Computed values

monoclinic HgCd2S3 [No. 9] by r2SCAN+rVV10 and r2SCAN → elastic stiffness constant C11 88.3 GPa, elastic stiffness constant C12 52.5 GPa, elastic stiffness constant C13 47.6 GPa, elastic stiffness constant C22 88.2 GPa, elastic stiffness constant C23 47.7 GPa, elastic stiffness constant C33 93.8 GPa
PoGa2Se4 [I4/m] by TASK → electron effective mass m* 0.36 m_e
tetragonal Zn2OS [No. 122], O vacancy, under the most favorable growth conditions for the defect by r2SCAN with HSE06 band edges (remark: further charges may be stable) → ΔH_f (E_F = E_VBM + E_g/2) 0.95 eV
Y6RuBr10 [P-1] by HSE → magnitude of the largest Ru magnetic moment within atomic spheres 0.19 μB, magnitude of the largest Y magnetic moment within atomic spheres 0.10 μB
monoclinic Mg2CoTa2O8 [No. 15] by r²SCAN → enthalpy of formation -2.8 eV per atom
tetragonal La2InGe2 [No. 127] by anisotropic Eliashberg theory in r2SCAN → anisotropic Eliashberg T_c (r2SCAN) 1.1 K
tetragonal Mg2RhAu [No. 123] by r²SCAN → intraband plasma frequency Ω_p 5.4 eV, root-mean-square Fermi velocity 0.84 ×10⁶ m/s, logarithmic moment ω_ln of the Eliashberg function 12 meV, Allen–Dynes root-mean-square phonon frequency ω_2 19 meV, Eliashberg function moment 2∫ω α²F(ω) dω 55 meV², λ-weighted median phonon energy 9.6 meV
trigonal NaYMnBr6 [No. 163] by r2SCAN+SOC → magnetocrystalline anisotropy constant -0.018 MJ/m³, magnetic anisotropy ΔE -0.030 meV per magnetic atom
monoclinic Ag3CuCl8 [No. 12] by r2SCAN+rVV10 → first-neighbor distance r(Cu–Cl) 2.28 angstrom, first-neighbor distance r(Ag–Cl) 2.45 angstrom
orthorhombic Mo3NiB3 [No. 63] by r²SCAN → EFG V_zz (Ni) 2.37 ×10²¹ V/m², nickel electric field gradient (EFG) asymmetry parameter 0.98, unsigned quadrupole coupling constant (QCC) of Ni 9.27 MHz, highest pure quadrupole resonance frequency of nickel 5.33 MHz
rhombohedral HgMn3S2Te2 [No. 160] by r²SCAN → density of electronic states g(E) within roughly 0.2 eV on either side of the Fermi level 0.214 states/eV per atom, near-E_F spin polarization -74.79 %, maximum site-projected spin moment 4.464 μB
tetragonal YTi2Pt9 [No. 123] by r²SCAN → DOS at the Fermi level 0.32 per eV per atom
rhombohedral Sr6YGa(BO3)6(31-42) surface [No. 148], top layer Sr (out of Sr3B3O4), then O, a half layer of O, a half layer of O, Sr2B3O4 (out of Sr3B3O4) and 2 O, from the bulk band edges by HSE → surface IP 6.6 eV
rhombohedral Sc2GeAt2 [No. 166] by r2SCAN+rVV10 → enthalpy of formation -1.1 eV per atom
CsAs4O6Br [P6/mmm] by r2SCAN+rVV10 → E_hull 0.0 meV atom⁻¹, cohesion energy 4.09 eV per atom, theoretical density 4.44 g cm⁻³
Ge5Si11 [P1], P on Ge's site, site 1a at 0.0 0.87 0.37 by r2SCAN with HSE06 band edges (remark: further charges may be stable) → (0/+1) charge transition level above the VBM 1.05 eV, donor ionization energy (0/+1) 0.02 eV